DFT results

| crystal | space group | theory | result |
|---|---|---|---|
| EuCuScSeS2 | Cmcm | r2SCAN | conventional cell volume 498.7 Å³; number of atoms in the cell 24 |
| cubic Bi4Hf3Ni3 | I-43d | r2SCAN | cell volume (40 atoms) 794.0 Å³ |
| orthorhombic BaHgSe2 | Pmc21 | PBE | volume of the unit cell (Z = 4) 518.1 Å³ |
| hexagonal trisodium phosphide | P63/mmc | vdW-DF-cx | volume of the conventional unit cell (Z = 2) 191.4 Å³ |
| SrPbZr2O6 | I-42m | WC | unit cell volume (Z = 2) 278.5 Å³; volume per atom 13.93 Å³ |
| rutile-type cobaltous fluoride | - | BLYP | cell volume V (Z = 2) 74.16 Å³ |
| ScZn2 | Fd-3m | PET-MAD-S 1.6 (machine-learned potential) | cell volume V (24 atoms) 393.2 Å³ |
| tetragonal Mo2NZr | P4/nmm | PET-OMAD-S (machine-learned potential) | unit cell volume 109.5 Å³; number of atoms in the cell 8 |
| hexagonal AsCu2PSr2 | P-6m2 | PBEsol | unit cell volume (6 atoms) 125.2 Å³ |
| GeNiSi | F-43m | PET-OMat-S (machine-learned potential) | unit cell volume (Z = 4) 174.1 Å³ |
| monoclinic MoNb3Si8 | P2/m | PBE | unit cell volume 174.2 Å³; number of formula units Z 1 |
| Sn4SbAs2 | C2 | PET-OMat-S (machine-learned potential) | conventional cell volume 445.7 Å³; number of atoms in the cell 14 |
| cubic Cm | Fm-3m | r2SCAN | cell volume (4 atoms) 125.0 Å³; volume per atom 31.24 Å³ |
| tetragonal Cl4KTl | I41/a | r²SCAN+rVV10 | unit cell volume (Z = 4) 707.3 Å³; volume per atom 29.47 Å³ |
| rhombohedral AgAl | R-3m | LDA | cell volume V (hexagonal axes) 189.7 Å³; number of atoms in the cell 12 |
| fcc palladium | - | PBE | cell volume (4 atoms) 61.22 Å³; volume per atom 15.31 Å³ |